DFT results

Compound, Symmetry, Method, Remark, Result
SrAg2SnSe2S2, "C2, no. 5", r2SCAN, signs depend on the cell's orientation, second-harmonic coefficient (d23) -11.9 pm/V; second-harmonic coefficient (d22) -9.47 pm/V; second-harmonic coefficient (d16) 8.32 pm/V; second-harmonic coefficient (d14) 0.72 pm/V
C10H10Cd2N4O10, P21/c, r2SCAN+rVV10, -, hole mass (along b) 21 m_e; hole mass (at 7° from [10−1]) 47 m_e